Mg17InAl11 in Cm was studied in DFT-r2SCAN, where its plasma frequency equals 4.39 eV, its rms Fermi velocity equals 6.76 ×10⁵ m/s, its resistivity times mean free path equals 18.8 ×10⁻¹⁶ Ω m², its lowest plasma frequency equals 4.33 eV, its highest plasma frequency equals 4.44 eV and its resistivity times mean free path along best axis equals 18.6 ×10⁻¹⁶ Ω m².

m-zirconium dioxide was studied in DFT-r2SCAN, where its formation energy equals -3.74 eV/atom. Measurements on it find a formation enthalpy of -1094 kJ/mol (α, 298 K).